DFT results

Calculations on Zn$_{3}$Ta$_{2}$O$_{8}$ (zinc tantalum oxide) (#15) with hybrid DFT (HSE06) yield a HSE06 BTE lattice thermal conductivity κ$_{L}$ in the best-conducting direction at 300 K of 7.43 W/m-K.
With hybrid DFT (HSE06), we obtain for MgZn2S3 (Cmc21) a HSE06 BTE lattice thermal conductivity κ$_{L}$ in the best-conducting direction at 300 K of 16.59 W/m-K.
Calculations on CuCdAlTe$_{3}$ (copper cadmium aluminum telluride) (#20) (temperature: 300) with hybrid DFT (HSE06) yield a HSE06 BTE lattice thermal conductivity κ$_{L}$ in the best-conducting direction at 300 K of 4.66 W/m-K, an average lattice thermal conductivity without isotope scattering at 300 K from the Boltzmann transport equation using HSE06 of 4.33 W/m-K, a 4ph share of the total scattering rate of heat-carrying phonons at 300 K (HSE06 phonon BTE) of 15.3 %, a phonon mean free path at 50% cumulative lattice thermal conductivity at 300 K (BTE, HSE06) of 135.2 nm, a lattice thermal conductivity κ$_{a}$ at 300 K (Boltzmann transport, HSE06 hybrid functional) of 3.86 W/m-K and a κ$_{lat}$ along the b axis at 300 K from the phonon Boltzmann equation in HSE06 of 4.32 W/m-K.
Calculations on rhombohedral perovskite lanthanum aluminate with hybrid DFT (HSE06) yield a HSE06 BTE lattice thermal conductivity κ$_{L}$ in the best-conducting direction at 300 K of 10.73 W/m-K.